Computed values

## sodium lithium lutetium sulfide (NaLi2Lu3S6) (C2/m, No. 12)
r2SCAN+D4 results
cell volume: 479.2 Å³
number of formula units Z: 2

## copper manganese iodide (Cu2MnI4) (I-42m, No. 121)
r²SCAN results
cell volume (Z = 2): 451.1 Å³

## V-Ga compound VGa (Cmmm, No. 65)
LDA results
cell volume (4 atoms): 52.85 Å³

## barium copper selenide (BaCu2Se2) (I4/mmm, No. 139)
GGA-PBEsol results
cell volume (10 atoms): 206.0 Å³

## Pt-Cu-Ag-Bi compound Pt4Cu3AgBi8 (P-3m1, No. 164)
PET-MAD-S 1.6 (machine-learned potential) results
cell volume: 365.0 Å³
number of formula units Z: 1
volume per atom: 22.82 Å³

## PbZrF6 (Fm-3m)
GGA-PBE results
cell volume (Z = 4): 734.7 Å³

## Ag-Li compound Ag9Li (P4/mmm, No. 123)
HSE06 results
remark: doubtful: it relaxed to a cell whose proportions differ from the given one's by over 8%
cell volume: 174.2 Å³
number of atoms in the cell: 10
volume per atom: 17.42 Å³

## Ti3SSe5 (P3m1, No. 156)
PBE+D3(BJ) results
cell volume: 180.7 Å³
number of atoms in the cell: 9

## tungsten aluminum boride (W8Al3B) (P422, No. 89)
PET-OMat-S (machine-learned potential) results
cell volume: 177.1 Å³
number of formula units Z: 1
volume per atom: 14.76 Å³

## Sr3Zn2Ga4 (P-62m)
r²SCAN results
cell volume (9 atoms): 227.0 Å³

## SiSn (P3m1, No. 156)
SevenNet-0 (machine-learned potential) results
cell volume: 163.0 Å³
number of formula units Z: 3

## Cr3Si-type trimolybdenum silicide
r²SCAN results
cell volume: 116.8 Å³
number of formula units Z: 2

## Fe-Co-Pt-Ni compound FeCo2Pt3Ni2 (P4mm, No. 99)
GGA-PBEsol results
cell volume: 99.78 Å³
number of atoms in the cell: 8
volume per atom: 12.47 Å³

## PtIn (P213)
r²SCAN results
cell volume: 143.8 Å³
number of formula units Z: 4
volume per atom: 17.97 Å³

## zincblende gallium phosphide (F-43m, No. 216)
LDA results
cell volume: 160.5 Å³
number of atoms in the cell: 8
volume per atom: 20.06 Å³

## beryllium mercury telluride (BeHg3Te4) (P-43m, No. 215)
GGA-PBEsol results
cell volume: 247.9 Å³
number of formula units Z: 1